Calculated properties

| compound | symmetry | case | method | result |
|---|---|---|---|---|
| Ba3Fe2RhO9 | P63mc | at 600 K | r2SCAN+U | lattice thermal conductivity (a) 1.8 W/(m K); lattice thermal conductivity (b) 1.8 W/(m K); lattice thermal conductivity (c) 1.6 W/(m K) |
| AsSeCl | P3m1 | sheet, 1 layer | PBEsol+D3(BJ)+SOC | calculated band gap 1.4 eV |
| Cu2B2S3Se | Pc | -1.5% uniaxial strain along [100] | PBEsol | volume 14 Å³ per atom |
| TiSrGeO5 | C2/c, No. 15 | - | r2SCAN | hole mass (at 14° from [101]) 1.7 m_e; hole mass (at 10° from [10−1]) 3.7 m_e; hole mass (along b) 11 m_e |